1. Ca2TaVO6 in P-1: r2SCAN+U band gap pressure coefficient -12.5 meV/GPa, calculated band gap volume deformation potential 2.24 eV, calculated volume deformation potential of the minimum direct band gap 2.12 eV, fractional change in magnetic moment per fractional change in volume 0.26, modulus of hydrostatic compression 178 GPa
2. Sb<sub>4</sub>(P<sub>2</sub>Se<sub>6</sub>)<sub>3</sub> in P2<sub>1</sub>/c, no. 14: r2SCAN+rVV10 band gap pressure coefficient -91.0 meV/GPa, calculated band gap volume deformation potential 1.95 eV, calculated volume deformation potential of the minimum direct band gap 2.25 eV, modulus of hydrostatic compression 21.4 GPa